Calculated properties

G0W0 from HSE06 predicts that GaTe4Tl3 (#121) (start: HSE06) has a minimum direct energy gap Eg from HSE06-based G₀W₀ of 1.13 eV and an excess of the smallest direct quasiparticle bandgap over the fundamental one in one-shot GW from HSE06 of 0.54 eV.

G0W0 from HSE06 gives Ca2O5Pd3 (#65) (start: HSE06) a minimum direct energy gap Eg from HSE06-based G₀W₀ of 1.31 eV and an excess of the smallest direct quasiparticle bandgap over the fundamental one in one-shot GW from HSE06 of 0.00 eV.